r²SCAN gives monoclinic Hg4SSe2Te (#10) an average Hg-site bond length (6 nearest neighbors) of 2.892 Å.